Computed values

Task: estimate the r2SCAN+D3(BJ) result for CdGeTeO$_{6}$ (P-31m, #162) (-1.5% biaxial strain in (0001), no Poisson relaxation).
Answer: average nearest-neighbor distance 1.939 Å, d$_{min}$(Ge–first shell) 1.896 Å and longest Ge–X distance (X = first-shell neighbor) 1.896 Å

Task: estimate the DFT-PBEsol result for a (1 0 0)-oriented Mn$_{4}$NbP$_{2}$ surface (P4$_{2}$/mnm, #136) (10.0 Å thick layer) (remark: doubtful).
Answer: average nearest-neighbor distance 2.317 Å, slab thickness between the outermost nuclei 9.444 Å and shortest interatomic distance 2.205 Å

Task: estimate the r2SCAN+rVV10 result for GeAs$_{4}$S$_{7}$ (P-3m1, #164) (in the GeSb$_{4}$S$_{7}$ lattice).
Answer: average nearest-neighbor distance 2.618 Å and average As-site bond length (6 nearest neighbors) 2.670 Å

Q: What does DFT-HSE06 give for InRuBa$_{2}$O$_{6}$ (Fm-3m, #225) (+1.5% biaxial strain in (111), no Poisson relaxation) (remark: not the ground state)?
A: The average nearest-neighbor distance is 2.169 Å, the d$_{min}$(In–first shell) is 2.175 Å and the longest In–X distance (X = first-shell neighbor) is 2.175 Å.